Calculations on NbCu2Al [Fm-3m] with LDA yield a wavenumber of the lowest-lying optical phonon at the Brillouin zone centre (negative if imaginary) of 147.2 1/cm.